compound; space group; functional; result
tetragonal Pd₇YTe₂; I4/mmm; r2SCAN; "mean atoms-in-molecules (AIM) charge on Y 1.76 e; mean atoms-in-molecules (AIM) charge on Pd -0.32 e; mean atoms-in-molecules (AIM) charge on Te 0.25 e"
cubic FeCu₆GeSe₈; F4̄3m; r2SCAN; "mean atoms-in-molecules (AIM) charge on Cu 0.48 e; mean atoms-in-molecules (AIM) charge on Fe 1.01 e; mean atoms-in-molecules (AIM) charge on Ge 0.97 e; mean atoms-in-molecules (AIM) charge on Se -0.61 e"
orthorhombic In₂Po₃; Imm2; r²SCAN+rVV10; "mean atoms-in-molecules (AIM) charge on In 0.61 e; mean atoms-in-molecules (AIM) charge on Po -0.41 e"
monoclinic Pt₅Co; C2/m; r2SCAN; "mean atoms-in-molecules (AIM) charge on Co 0.71 e; mean atoms-in-molecules (AIM) charge on Pt -0.14 e"
rhombohedral AlFe₈Zr₃; R3m; r2SCAN; "mean atoms-in-molecules (AIM) charge on Zr 1.36 e; mean atoms-in-molecules (AIM) charge on Fe -0.59 e; mean atoms-in-molecules (AIM) charge on Al 0.61 e"
trigonal Co₂NaRb₃Br₈; P3̄m1; r²SCAN+U+rVV10; "mean atoms-in-molecules (AIM) charge on Rb 0.88 e; mean atoms-in-molecules (AIM) charge on Na 0.87 e; mean atoms-in-molecules (AIM) charge on Co 1.09 e; mean atoms-in-molecules (AIM) charge on Br -0.71 e"
monoclinic La₆SbAs₅; C2/m; r²SCAN+rVV10; "mean atoms-in-molecules (AIM) charge on La 1.66 e; mean atoms-in-molecules (AIM) charge on Sb -1.56 e; mean atoms-in-molecules (AIM) charge on As -1.68 e"
cubic PdMg₃Ba; Pm3̄m; r2SCAN; "mean atoms-in-molecules (AIM) charge on Ba 0.96 e; mean atoms-in-molecules (AIM) charge on Mg 1.10 e; mean atoms-in-molecules (AIM) charge on Pd -4.25 e"